r2SCAN gives TiYO3F in C2/m a unit-cell volume (Z = 4) of 325.2 Å³.